Crystal; Space group; Theory; Lowest zone-center optical phonon frequency (negative if imaginary) [cm⁻¹]
cubic InZn₂Sn; Fm3̄m; PET-OMAD-S (machine-learned potential); 60.29